DFT results

We ran r²SCAN on tetragonal AlAu2InSe4 (space group I-4) and found that its unit cell volume is 414.4 Å³, its number of formula units Z is 2 and its volume per atom is 25.90 Å³. We ran r²SCAN on hexagonal RbSe (space group P63/m) and found that its volume of the conventional unit cell is 455.4 Å³ and its number of atoms in the cell is 12.